Computed values

r2SCAN meta-GGA gives a random alloy of SrHf$_{0.625}$Zr$_{0.375}$O$_3$ (I4/mcm, No. 140) (remark: The cell didn't keep the structure that is given, since the atoms of one kind of site moved 0.35 Å together, so its values are those of a distorted form) a mean lengths of the given structures bonds (Hf–O) of 2.08 Å and a mean lengths of the given structures bonds (Zr–O) of 2.10 Å. r2SCAN meta-GGA gives a random alloy of Nb$_{0.5}$Au$_{0.5}$ (Im$\bar{3}$m, No. 229) (remark: The cell didn't keep the structure that is given, since its atoms lie 0.33 Å (rms) from their sites and it was strained by 9%, so its values are those of a distorted form) a mean lengths of the given structures bonds (Nb–Nb) of 2.87 Å, a mean lengths of the given structures bonds (Nb–Au) of 2.90 Å and a mean lengths of the given structures bonds (Au–Au) of 2.90 Å. r2SCAN+rVV10 gives a random alloy of Pb$_{0.733}$La$_{0.267}$Te (Fm$\bar{3}$m, No. 225) (remark: The cell didn't keep the structure that is given, since its atoms moved up to 1.1 Å from their sites, so its values are those of a distorted form) a mean lengths of the given structures bonds (Pb–Te) of 3.33 Å and a mean lengths of the given structures bonds (La–Te) of 3.26 Å.